Computed values

With BLYP, we obtain for Co3Fe (#65) a volume of the unit cell of 92.91 Å³ and a number of formula units Z of 2. With MACE-MPA-0 (machine-learned potential), we obtain for Ga (Cmce) a volume of the unit cell of 162.0 Å³ and a number of atoms in the cell of 8. With HSE, we obtain for Be3Mg3Se4Te2 (#156) a volume of the unit cell (12 atoms) of 281.8 Å³ and a volume per atom of 23.49 Å³. Calculations on δ-Y2S3 with GGA-PBE yield a volume of the unit cell of 720.0 Å³ and a number of formula units Z of 6. Calculations on La2O5Se (#36) with r²SCAN yield a volume of the unit cell of 516.5 Å³ and a number of atoms in the cell of 32. With GGA-PBEsol, we obtain for AlInGa2S4Se2 (P1) a volume of the unit cell of 233.1 Å³, a number of formula units Z of 1 and a volume per atom of 23.31 Å³. With r²SCAN, we obtain for GaFeMnNb (#216) a volume of the unit cell (16 atoms) of 229.6 Å³ and a volume per atom of 14.35 Å³. Calculations on HfRhGe (P-62m) with r²SCAN yield a volume of the unit cell (Z = 3) of 146.7 Å³. With r²SCAN, we obtain for RuMo4 (#12) a volume of the unit cell (10 atoms) of 152.6 Å³ and a volume per atom of 15.26 Å³. Calculations on InGa2YSc2N6 (Amm2) with PET-OMat-S (machine-learned potential) yield a volume of the unit cell of 332.3 Å³ and a number of atoms in the cell of 24. With GFN1-xTB (tight binding), we obtain for ordered AlP0.625As0.375 (#6) a volume of the unit cell (16 atoms) of 342.8 Å³. With r2SCAN+rVV10, we obtain for Ni2PtCoSi5 (#156) a volume of the unit cell of 118.9 Å³ and a number of atoms in the cell of 9. With r²SCAN, we obtain for Co5FeMn6 (#71) a volume of the unit cell of 284.4 Å³ and a number of atoms in the cell of 24. With r²SCAN, we obtain for β-ThSi2 a volume of the unit cell of 61.26 Å³ and a number of atoms in the cell of 3. Calculations on ZnCoO2 (Pmmm) with rigid-ion Morse (force field) (remark: doubtful) yield a volume of the unit cell of 37.17 Å³, a number of atoms in the cell of 4 and a volume per atom of 9.292 Å³. With r²SCAN, we obtain for PdBa2 (#139) a volume of the unit cell (Z = 2) of 241.6 Å³.